1. hexagonal NaGaSiO4 (space group P6_3): r2SCAN (remark: signs depend on the cell's orientation) d14 coefficient -1.7 pC/N, d15 coefficient -6.3 pC/N, d31 coefficient -1.1 pC/N, d33 coefficient 0.6 pC/N